Simulation summary

Si dissolved in Cu at 550 K
functional: r²SCAN
grain-boundary segregation free energy ΔG_seg: -0.419 eV
ΔE_seg (deepest site): -0.515 eV
change in crystal volume due to one solute atom: 0.768 Å³

Na dissolved in Al at 650 K
functional: r²SCAN
grain-boundary segregation free energy ΔG_seg: -0.837 eV
ΔE_seg (deepest site): -0.920 eV
change in crystal volume due to one solute atom: 9.49 Å³

Na dissolved in Ni at 600 K
functional: r²SCAN
grain-boundary segregation free energy ΔG_seg: -0.896 eV
ΔE_seg (deepest site): -1.01 eV
change in crystal volume due to one solute atom: 5.85 Å³

Co dissolved in Al at 700 K
functional: r²SCAN
grain-boundary segregation free energy ΔG_seg: -0.696 eV
ΔE_seg (deepest site): -1.09 eV
change in crystal volume due to one solute atom: -11.0 Å³